First-principles data

tetragonal Ga$_2$AlAs$_3$ (No. 119), pressure: 1 GPa by r²SCAN (remark: doubtful: two programs disagree under PBEsol) => lattice thermal conductivity along the c axis at 300 K 31.09 W/(m K)
RbK5I6 (C2/m, no. 12) by HSE => calculated least direct gap 5.00 eV, calculated band gap with spin-orbit coupling 4.66 eV, calculated least direct gap with spin-orbit coupling 4.66 eV